First-principles data

- BrO$_3$RbU (P2$_1$/m): a fit to the RPA's screening (on r²SCAN's bands) inverse range of the screening 1.27 Å⁻¹
- GeInO$_3$ (P$\bar{3}$1m): a fit to the RPA's screening (on r²SCAN's bands) inverse range of the screening 1.31 Å⁻¹
- Cd$_2$Se$_2$SiTe$_2$ (C2): a fit to the RPA's screening (on r²SCAN's bands) inverse range of the screening 1.18 Å⁻¹
- As$_6$HgSi$_3$Zn$_2$ (I2$_1$2$_1$2$_1$): a fit to the RPA's screening (on r²SCAN's bands) inverse range of the screening 1.20 Å⁻¹
- NdLuSc$_2$O$_6$ (neodymium lutetium scandium oxide) (P2$_1$/m): a fit to the RPA's screening (on r²SCAN's bands) inverse range of the screening 1.45 Å⁻¹
- Y2ZrO5 (Pnma): a fit to the RPA's screening (on r²SCAN's bands) inverse range of the screening 1.48 Å⁻¹